Compound	Space group	Method	Ordinary-ray index of refraction at a wavelength of 589 nm	Index of refraction along c at a wavelength of 589 nm
MgSb4Se7	P-3m1	r2SCAN+rVV10 shifted to the HSE06 gap	5.62	4.57
NaLa2SbO6	R-3	r2SCAN shifted to the HSE06 gap	1.99	1.94